tetragonal MoMg2O4 (#91), temp. 300 K
functional: r2SCAN+U
frequency ω at which the normalized cumulative κ_L reaches 50%: 77 cm⁻¹
frequency ω at which the normalized cumulative κ_L reaches 90%: 146 cm⁻¹

tetragonal TlNa2Cl5 (#107)
functional: PBEsol
E_f: -1.2 eV atom⁻¹

I4/mcm AgAuF4(110)/F-43m AlP(110) interface
functional: r2SCAN+rVV10 with HSE06 band edges
barrier height for holes going from AgAuF4 to AlP: -0.46 eV
barrier height for electrons going from AlP to AgAuF4: -0.43 eV

triclinic Ga4In4Se7Te (#1), Te_In^{×} defect (site 4 of 4), supercell of 32 atoms
functional: r2SCAN+rVV10
M_tot per cell: 1 μ_B
maximum site-projected spin moment: 0.334 μ_B

monoclinic C14H18Cl2N2Pt (#14)
functional: r2SCAN+rVV10
abs(C_Q) for Cl: 41.8 MHz
highest NQR transition frequency for Cl: 20.9 MHz

trigonal Al5InAs3P3 (#156), -2.25% strain applied along the [11-20] axis
functional: HSE06
average transverse strain: 0.552 %

monoclinic PaIBr (#12)
functional: r2SCAN+rVV10
monolayer EA: 3.99 eV
single-layer thickness (outermost atoms, center to center): 4.53 Å
monolayer strain on release from the crystal: 0.0 %
interlayer distance in the bulk crystal: 7.75 Å
distance of closest approach between atoms of different layers: 3.96 Å

Na2CdSnTe4 (I-4), on the lattice of Na2ZnSnTe4
functional: MACE-MPA-0 (machine-learned potential)
lowest optical phonon frequency at Γ (imaginary shown as negative): 23.13 cm⁻¹

rhombohedral Ba2SeS (#166), La_Ba defect
functional: HSE06
remark: further charges may be stable
charge-state transition level (+1/0) referenced to the VBM: 2.87 eV
charge-state transition level (+1/0) under the CBM: 0.04 eV

Fm-3m BaF2(111)/R-3m SrCN2(01-12) interface
functional: r2SCAN+rVV10 with HSE06 band edges
barrier height for holes going from BaF2 to SrCN2: -3.91 eV
barrier height for electrons going from SrCN2 to BaF2: 0.52 eV

VCoAs (P-62m)
functional: r2SCAN
resistivity × MFP, worst axis: 107 ×10⁻¹⁶ Ω m²

olivine-type Al2MgS4, Sc_Mg defect, under the most favorable growth conditions for the defect
functional: r2SCAN with HSE06 band edges
remark: further charges may be stable
formation energy ΔE_f with the Fermi level at the center of the bandgap: -0.48 eV

tetragonal SnCu2 (#129)
functional: r2SCAN
reflectance (λ = 450 nm): 63 %
reflectance (λ = 550 nm): 57 %
reflectance (λ = 633 nm): 75 %
reflectance (λ = 650 nm): 77 %

AgPtTeO6 (C2/c)
functional: r2SCAN
density ρ: 7.73 g/cc
signed distance to the hull of all other phases (positive above): -11 meV per atom
cohesion energy: 3.80 eV atom⁻¹

orthorhombic NbCuS3 (#62), Cu_i defect
functional: r2SCAN with HSE06 band edges
charge-state transition level (+1/0) referenced to the VBM: 0.96 eV
charge-state transition level (+1/0) under the CBM: 0.06 eV

LaScNi2P2 (P-3m1)
functional: r2SCAN
lightness in the CIE L*a*b* color space: 71
color coordinate a*: 0.00
b* value: 0.00
C*_ab: 0.00

Ti5GaSb2 (I4/mcm)
functional: r2SCAN
mean imaginary part of the interband dielectric function from 800 to 2500 nm: 36

Cu2FeO2(BO3) (P21/c)
functional: r2SCAN+U
electron effective mass m_e* at 15° from the (001) normal: 8.0 mₑ
conduction-band effective mass at 15° from the a axis: 38 mₑ

hexagonal GaCuTi4N2 (#187), Mn_Cu defect, substituted fraction x = 1/4
functional: r2SCAN
substitutional energy: -0.1 eV

Tl2ZnSnSe4 (I-42m)
functional: the study of doping limits (r2SCAN, against HSE06's band edges)
n-type dopability limit below the conduction-band minimum (CBM): 0.36 eV

In4SeS3 (Pmn21)
functional: r2SCAN+rVV10
average Bader charge of In: 0.96 e
average Bader charge of Se: -0.88 e
average Bader charge of S: -0.99 e

tetragonal Sr4LiSi4N8F (#104)
functional: r2SCAN
frequency ω of the strongest infrared-active mode: 950 cm⁻¹
I_IR of the strongest band: 6795 km/mol
total infrared intensity: 20776 km/mol
highest longitudinal-optic (LO) polar mode frequency: 1116 cm⁻¹

tetragonal MnCu2SiTe4 (#121), temp. 300 K
functional: r2SCAN+rVV10
heat-carrier mean free path (median): 110 nm
median phonon group velocity (heat-carrying modes): 1.9 km/s
median relaxation time τ of the heat carriers: 59 ps

hexagonal PtTi6Se2 (#189)
functional: r2SCAN
unscreened Drude plasma frequency ħω_p: 2.76 eV
lowest principal unscreened plasma frequency: 1.65 eV
energy of the lowest-lying plasmon: 10.92 eV
−Re(ε)/Im(ε) at a wavelength of 633 nm: 0.20
solar absorptance at zero transmittance: 39 %
VLT (10 nm film): 21 %